lithium manganese plutonium oxide (LiMnPuO6) (space group P-31c, no. 163) by r²SCAN+U -> unit cell volume 209.2 Å³, number of atoms in the cell 18, volume per atom 11.62 Å³
barium lead chloride (Ba2PbCl6) (space group P-62m, no. 189) by r²SCAN+rVV10 -> unit cell volume (9 atoms) 245.6 Å³
In4SbN3 (space group Pm-3m, no. 221) by LAK -> unit cell volume (Z = 1) 144.6 Å³
strontium scandium indium sulfide (Sr2ScInS5) (space group Cmc2_1, no. 36) by r2SCAN meta-GGA -> unit cell volume 853.6 Å³, number of atoms in the cell 36, volume per atom 23.71 Å³
calcium cadmium vanadium oxide (CaCdV2O7) (space group C2, no. 5) by HSE06 hybrid DFT -> unit cell volume (Z = 2) 318.3 Å³
calcium germanide (CaGe) (space group Cmcm, no. 63) by optB86b-vdW -> unit cell volume 194.1 Å³, number of formula units Z 4, volume per atom 24.26 Å³
Y3PtGa3Sn2 (space group P-62m) by r2SCAN meta-GGA -> unit cell volume (9 atoms) 199.5 Å³, volume per atom 22.17 Å³
cubic strontium zirconium trioxide by MACE-MPA-0 (machine-learned potential) -> unit cell volume (5 atoms) 73.90 Å³, volume per atom 14.78 Å³
cesium copper niobium telluride (Cs2CuNbTe4) (space group C2, no. 5) by r2SCAN meta-GGA -> unit cell volume (Z = 2) 652.5 Å³
HfNb2Si2C5 (space group P3m1, no. 156) by r2SCAN meta-GGA -> unit cell volume 129.8 Å³, number of atoms in the cell 10
vanadium telluride (V2Te3) (space group R-3, no. 148) by DFT (PBE) -> unit cell volume (hexagonal axes, 30 atoms) 749.7 Å³
Al6P4AsSb (space group Cm, no. 8) by GFN1-xTB (tight binding) -> unit cell volume (Z = 2) 525.3 Å³, volume per atom 21.89 Å³